formula; symmetry; case; theory; average nearest-neighbor distance around Pd (CN = 11) [Å]
orthorhombic InPdNiCoSb; Pmc21; (2+2) SL; GGA-PBEsol; 2.771